1. Ti3GeN2 in P63/mmc, hexagonal: PET-MAD-S 1.6 (machine-learned potential) cell volume 139.7 Å³, number of formula units Z 2
2. pyrochlore KOs2O6: revPBE+D3 cell volume (Z = 8) 1048 Å³